First-principles data

formula  method  refractive index at long wavelengths  electronic permittivity  refractive index at 589 nm  birefringence at long wavelengths  birefringence at 589 nm  onset of direct absorption at 1 per μm [eV]
anti-K2NiF4-type Bi2Ca4O  r2SCAN+rVV10 shifted to the HSE06 gap  2.91  8.48  3.57  0.111  0.266  1.74